Simulation summary

intermetallic HfZrFe4 [#164] / r²SCAN / conventional cell volume 177.3 Å³ / number of formula units Z 2 / volume per atom 14.77 Å³
intermetallic BaCd2 [#191] / LDA / unit cell volume 85.82 Å³ / number of atoms in the cell 3
indium molybdenum nitride (InMo2N3) [#166] / r²SCAN / conventional cell volume (hexagonal axes) 210.6 Å³ / number of atoms in the cell 18 / volume per atom 11.70 Å³
intermetallic Ti2Cd [#139] / MACE-MPA-0 (machine-learned potential) / volume of the unit cell 109.9 Å³ / number of atoms in the cell 6
Pd2AgAuSb8 [I4/mmm] / GGA-PBEsol / unit-cell volume (24 atoms) 589.0 Å³
intermetallic Ag3Cu [#25] / PET-OMAD-S (machine-learned potential) / unit cell volume 61.65 Å³ / number of atoms in the cell 4 / volume per atom 15.41 Å³
zirconium gold carbide (Zr4Au2C3) [#164] / r²SCAN / cell volume 140.0 Å³ / number of formula units Z 1
thallium nickel indium fluoride (TlNiInF6) [#149] / r²SCAN / unit cell volume (Z = 1) 154.9 Å³
intermetallic MoCuZn [#99] / r²SCAN / volume of the unit cell (6 atoms) 81.39 Å³ / volume per atom 13.57 Å³
layered perovskite Sr2MoO4 [I4/mmm] / GGA-PBEsol / volume of the conventional unit cell (14 atoms) 193.4 Å³ / volume per atom 13.81 Å³
Cu2ZnSnTe3Se [#8] / r2SCAN+rVV10 / unit cell volume (16 atoms) 428.3 Å³ / volume per atom 26.77 Å³
KGeSb [#186] / LDA / conventional cell volume (6 atoms) 181.8 Å³
barium vanadium manganese phosphide (BaVMnP2) [#22] / r²SCAN (remark: not the ground state; doubtful: the cell isn't fully relaxed) / unit cell volume (Z = 12) 1243 Å³ / volume per atom 20.72 Å³
Zr4TaN4 [I4/m] / r²SCAN / unit cell volume (18 atoms) 233.2 Å³
lanthanum(III) bromide (LaBr3) [#148] / MACE-MPA-0+D3(BJ) (machine-learned potential) / volume of the unit cell (hexagonal axes) 945.0 Å³ / number of formula units Z 6 / volume per atom 39.38 Å³
Nb2PdNiZn2In2 [P-4m2] / GGA-PBEsol / volume of the unit cell 127.6 Å³ / number of atoms in the cell 8 / volume per atom 15.95 Å³
cadmium tin telluride (CdSn3Te4) [#123] / MACE-MPA-0 (machine-learned potential) / cell volume V (8 atoms) 254.3 Å³ / volume per atom 31.78 Å³
D022 niobium trialuminide / PET-MAD-S 1.6 (machine-learned potential) / unit cell volume 126.1 Å³ / number of formula units Z 2
intermetallic Hf3In [#194] / r²SCAN / volume of the conventional unit cell 172.5 Å³ / number of formula units Z 2
NiPd [C2/m] / GGA-PBE / volume of the unit cell 106.1 Å³ / number of formula units Z 4
fergusonite LaNbO4 [C2/c] / r²SCAN / unit cell volume (Z = 4) 335.8 Å³
thallium gallium ditelluride (TlGaTe2) [#140] / GGA-PBEsol / volume of the unit cell 469.3 Å³ / number of atoms in the cell 16
YSI [#59] / r2SCAN+D4 / conventional cell volume (Z = 2) 208.6 Å³
lithium indium aluminum telluride (Li2InAlTe4) [#82] / r2SCAN+rVV10 / unit cell volume (16 atoms) 498.2 Å³